{"formula": "Tl2NiIrO6", "sg": "C2/m", "xc": "HSE06", "maximum absolute site-projected moment within Ni spheres [μ_B]": 1.71, "maximum absolute site-projected moment within Ir spheres [μ_B]": 0.47, "maximum absolute site-projected moment within O spheres [μ_B]": 0.11}
{"formula": "LiNiGaF6", "sg": "P42nm", "xc": "HSE06", "maximum absolute site-projected moment within Ni spheres [μ_B]": 1.77}
{"formula": "CaRuO4", "sg": "I41/amd", "xc": "HSE06", "maximum absolute site-projected moment within Ru spheres [μ_B]": 0.82, "maximum absolute site-projected moment within O spheres [μ_B]": 0.17}
{"formula": "MgMn5Cl12", "sg": "C2/m", "xc": "HSE06", "maximum absolute site-projected moment within Mn spheres [μ_B]": 4.51}
{"formula": "C14H12CuN4O4", "sg": "P21/c", "xc": "HSE06", "maximum absolute site-projected moment within Cu spheres [μ_B]": 0.72}
{"formula": "PuVCl5", "sg": "P21/m", "xc": "HSE06", "maximum absolute site-projected moment within Pu spheres [μ_B]": 4.69, "maximum absolute site-projected moment within V spheres [μ_B]": 2.50}
{"formula": "CsMnPO3F3", "sg": "P21", "xc": "HSE06", "maximum absolute site-projected moment within Mn spheres [μ_B]": 3.25}
{"formula": "GaRh2O6", "sg": "P42/mnm", "xc": "HSE06", "maximum absolute site-projected moment within Rh spheres [μ_B]": 0.67, "maximum absolute site-projected moment within O spheres [μ_B]": 0.24}
{"formula": "BaNi(CO3)2", "sg": "R-3m", "xc": "HSE06", "maximum absolute site-projected moment within Ni spheres [μ_B]": 1.75}
{"formula": "NiSi(BO3)2", "sg": "R-3", "xc": "HSE06", "maximum absolute site-projected moment within Ni spheres [μ_B]": 1.75}
{"formula": "Cs3RuO3", "sg": "Cmcm", "xc": "HSE06", "maximum absolute site-projected moment within Ru spheres [μ_B]": 0.50, "maximum absolute site-projected moment within O spheres [μ_B]": 0.12}
{"formula": "MgTi3V5O16", "sg": "P1", "xc": "HSE06", "maximum absolute site-projected moment within V spheres [μ_B]": 1.45}
{"formula": "NiRhO4", "sg": "I41md", "xc": "HSE06", "maximum absolute site-projected moment within Ni spheres [μ_B]": 1.08, "maximum absolute site-projected moment within O spheres [μ_B]": 0.17}
{"formula": "CaCoP2O7", "sg": "P21/c", "xc": "HSE06", "maximum absolute site-projected moment within Co spheres [μ_B]": 2.60}
{"formula": "FeIF3", "sg": "P21/c", "xc": "HSE06", "maximum absolute site-projected moment within Fe spheres [μ_B]": 3.92, "maximum absolute site-projected moment within F spheres [μ_B]": 0.21}
{"formula": "GdCrVO6", "sg": "Cc", "xc": "HSE06", "maximum absolute site-projected moment within Gd spheres [μ_B]": 6.87, "maximum absolute site-projected moment within Cr spheres [μ_B]": 1.62}
{"formula": "Sr3Cu2TaO9", "sg": "P-3m1", "xc": "HSE06", "maximum absolute site-projected moment within Cu spheres [μ_B]": 0.88}
{"formula": "Cr3SBr4Cl3", "sg": "P3m1", "xc": "HSE06", "maximum absolute site-projected moment within Cr spheres [μ_B]": 2.85, "maximum absolute site-projected moment within S spheres [μ_B]": 0.19}
{"formula": "CaMnTeO6", "sg": "P312", "xc": "HSE06", "maximum absolute site-projected moment within Mn spheres [μ_B]": 2.63}
{"formula": "MnAlCl6", "sg": "C2", "xc": "HSE06", "maximum absolute site-projected moment within Mn spheres [μ_B]": 3.74}
{"formula": "Na3Tl3MnCl8", "sg": "R-3m", "xc": "HSE06", "maximum absolute site-projected moment within Mn spheres [μ_B]": 4.53}
{"formula": "PbMnIrO6", "sg": "P-31c", "xc": "HSE06", "maximum absolute site-projected moment within Mn spheres [μ_B]": 2.65, "maximum absolute site-projected moment within Ir spheres [μ_B]": 1.12, "maximum absolute site-projected moment within O spheres [μ_B]": 0.19}
{"formula": "NaBiCoF6", "sg": "P-31c", "xc": "HSE06", "maximum absolute site-projected moment within Co spheres [μ_B]": 2.66}
{"formula": "Tm3U2O10", "sg": "C2/m", "xc": "HSE06", "remark": "4f moments left out", "maximum absolute site-projected moment within U spheres [μ_B]": 0.82}